First-principles data

* PtS<sub>4</sub>F (P-1, no. 2): r2SCAN + SOC ratio of electrical conductivity to relaxation time at 900 K without doping 8.5e-05 ×10¹⁸ per Ω m s
* ScMn<sub>3</sub>Mg<sub>2</sub>S<sub>8</sub> (C2/m, no. 12), neutral missing S atom, S-rich chemical potentials, position 4i, (x, y, z) = (0.24, 0, 0.22): r2SCAN meta-GGA formation energy without structural relaxation 2.07 eV, ΔM<sub>tot</sub> -0.6 μB
* amorphous LaAlO<sub>3</sub>, C interstitial, site-averaged: r2SCAN meta-GGA (remark: the same calculation in HSE06 failed its lab check; a learned potential made the glass) transition level (3+/4+) above E<sub>v</sub> 2.40 eV, triple donor level (2+/3+) above E<sub>v</sub> 1.03 eV, double donor level (+/2+) above E<sub>v</sub> 2.71 eV, donor level (0/+) above E<sub>v</sub> 2.84 eV, acceptor level (-/0) above E<sub>v</sub> 2.63 eV, double acceptor level (2-/-) above E<sub>v</sub> 3.15 eV
* WNb<sub>2</sub>Li<sub>3</sub>O<sub>6</sub>(1-11) surface (P-1, no. 2): r2SCAN meta-GGA (remark: may be polar) specific surface energy 1.8 J/m^2
* Bi<sub>2</sub>Ba<sub>4</sub>O (I4mm, no. 107), O self-interstitial: r2SCAN+rVV10 with HSE06 band edges (remark: further charges may be stable) transition level (2-/0) below E<sub>c</sub> 0.90 eV
* FeNaCl<sub>14</sub> (P1, no. 1): r2SCAN+rVV10 E_above_hull 104 meV/atom, cohesive energy per atom 2.11 eV atom⁻¹, ρ<sub>calc</sub> 2.32 g/cc
* Li4HfGeO6 (C2): r2SCAN shifted to the HSE06 gap direct absorption edge (α = 1 μm⁻¹) 5.96 eV, theoretical energy difference ΔE (absorption onset minus band gap) 0.12 eV, direct absorption edge (α = 10 μm⁻¹) 6.51 eV, direct-transition absorption coefficient α(589 nm) 0.00 per μm, ideal solar cell efficiency η (thickness L = 0.5 μm, direct absorption) 0.0 %
* P-6m2 MoC(10-10) on P41212 TeO2(101): r2SCAN+rVV10 (remark: this method failed a lab check: work of separation) W<sub>sep</sub> 0.64 J/m^2
* ZnAuNb<sub>4</sub>C<sub>2</sub> (P-6m2, no. 187): r2SCAN meta-GGA V<sub>zz</sub> at the Zn nucleus -8.71 ×10²¹ V/m², η<sub>Q</sub>(Zn) 0.00, magnitude of the Zn quadrupole coupling constant 25.7 MHz, highest NQR transition frequency for Zn 7.71 MHz, V<sub>zz</sub> at the C nucleus 0.06 ×10²¹ V/m², η<sub>Q</sub>(C) 0.00
* ScBiSr<sub>2</sub>O<sub>6</sub> (P2<sub>1</sub>/c, no. 14), Zr incorporated on the Sc sublattice, at the defect's most favorable μ limit: r2SCAN with HSE06 band edges E<sub>form</sub> (E<sub>F</sub> at midgap) -0.25 eV
* Ga<sub>2</sub>InN<sub>2</sub>As(010) surface (Imm2, no. 44), 7.3 Å slab: HSE06 hybrid DFT specific surface energy 0.8 J/m^2
* PdCo<sub>3</sub> (P4/mmm, no. 123): PBEsol+DMFT largest local d moment surviving at long times in the paramagnet 1.144 μB, largest equal-time local magnetic moment of any d shell 1.732 μB
* C<sub>16</sub>H<sub>12</sub>N<sub>2</sub>O<sub>4</sub>PbS (P-1, no. 2): r2SCAN+rVV10 bulk modulus B 19 GPa
* Tl2CuNiCl6 (I4/mmm): r2SCAN+U shifted to the HSE06 gap theoretical energy difference ΔE (absorption onset minus band gap) 0.01 eV, direct absorption edge (α = 10 μm⁻¹) 2.10 eV, direct-transition absorption coefficient α(589 nm) 11 per μm, ideal solar cell efficiency η (thickness L = 0.5 μm, direct absorption) 21.6 %
* Pt2As (P63/mmc): r2SCAN meta-GGA L* (CIELAB colour) 81, a* (CIELAB colour) 0.00, CIE b* 7, CIELAB chroma C* 7
* Rb2Po (Fm-3m): r2SCAN+rVV10 average volume per atom 54 A^3/atom
* Ir<sub>3</sub>CoSb<sub>4</sub>S<sub>4</sub> (R3, no. 146): r2SCAN meta-GGA average volume per atom 18 A^3/atom
* R-3m YOF(0001) on Immm Na2PtO2(010): r2SCAN+rVV10 with HSE06 band edges valence band offset ΔE<sub>v</sub> (positive if lower in Na<sub>2</sub>PtO<sub>2</sub>) -2.97 eV, conduction band offset ΔE<sub>c</sub> (positive if lower in Na<sub>2</sub>PtO<sub>2</sub>) 0.50 eV
* MoSi2-type PdTi<sub>2</sub> (I4/mmm, no. 139): r2SCAN meta-GGA average Bader volume of Pd 21.6 Å³
* NiPt<sub>2</sub>CoW<sub>2</sub> (P4mm, no. 99): r2SCAN meta-GGA ρ<sub>calc</sub> 17.39 g/cc, mean nearest-neighbour (NN) spacing 2.616 Å, cell parameter a 2.708 Å, c lattice constant 11.40 Å, average distance from the W site to its 12 nearest neighbors 2.738 Å
* Pb5ZrTi4O15 (Cmm2), Zr vacancy, in the growth that favours it most: r2SCAN with HSE06 band edges (remark: further charges may be stable) E<sub>form</sub> (E<sub>F</sub> at midgap) 0.48 eV
* Rb2NaPdF6 (I4/mmm): r2SCAN meta-GGA electron mass m* in the basal (ab) plane 2.2 m0, electron mass parallel to the c-axis 12 m0
* EuAg2SiSe4 (I222): r2SCAN+rVV10 E_above_hull 36 meV/atom, cohesive energy per atom 3.88 eV atom⁻¹, ρ<sub>calc</sub> 6.13 g/cc
* Pd<sub>4</sub>Mn<sub>4</sub>Ge (I4/mmm, no. 139), lattice parameters set to Ag<sub>4</sub>Pd<sub>4</sub>Ge values: r2SCAN meta-GGA lowest Γ-point phonon frequency excluding acoustic modes (imaginary reported as negative) 74.78 1/cm
* monoclinic Cu<sub>2</sub>SiS<sub>3</sub>, neutral missing S atom, 4a site (0.37, 0.42, 0.12), S-rich conditions: r2SCAN meta-GGA formation energy without structural relaxation 3.54 eV, ΔM<sub>tot</sub> 0.0 μB
* NpPb<sub>2</sub>AgO<sub>8</sub> (C2/m, no. 12): HSE06 hybrid DFT theoretical direct gap E<sub>g</sub>^dir 1.08 eV
* Pd<sub>8</sub>Ge<sub>2</sub>Te (C2/m, no. 12): r2SCAN meta-GGA V<sub>zz</sub> at the Ge nucleus -2.47 ×10²¹ V/m², η<sub>Q</sub>(Ge) 0.42, magnitude of the Ge quadrupole coupling constant 11.7 MHz, highest NQR transition frequency for Ge 1.92 MHz, V<sub>zz</sub> at the Te nucleus 6.13 ×10²¹ V/m², η<sub>Q</sub>(Te) 0.20
* Fm-3m DyH2(111) on R-3m Sr3V2O8(0001): r2SCAN+rVV10 shortest nearest-neighbor distance across the interface 2.27 Å, interface dipole potential 2.31 eV
* Sn<sub>6</sub>Au<sub>2</sub>Co (P2<sub>1</sub>/c, no. 14): r2SCAN meta-GGA average Bader volume of Co 14.4 Å³, average Bader volume of Au 24.5 Å³, average Bader volume of Sn 23.5 Å³
* VTaSbTe<sub>6</sub> (P3, no. 143): r2SCAN+rVV10 (remark: the magnetic order is undecided) largest atom-resolved magnetic moment 2.06 μB, μ_0M_s 0.03 T, magnitude of the spin polarisation of the Fermi-level density of states 29 %, ferromagnetic stabilization energy relative to the lowest competing magnetic order -2 meV per magnetic atom
* Rb<sub>2</sub>CsSbI<sub>6</sub> (R3, no. 146): r2SCAN+rVV10 V<sub>zz</sub> at the Cs nucleus 3.78 ×10²¹ V/m², η<sub>Q</sub>(Cs) 0.00, magnitude of the Cs quadrupole coupling constant 0.313 MHz, highest NQR transition frequency for Cs 0.067 MHz, V<sub>zz</sub> at the Sb nucleus -0.25 ×10²¹ V/m², η<sub>Q</sub>(Sb) 0.00
* Rh<sub>7</sub>Mg (Fm-3m, no. 225): r2SCAN meta-GGA average Bader volume of Mg 4.8 Å³, average Bader volume of Rh 15.2 Å³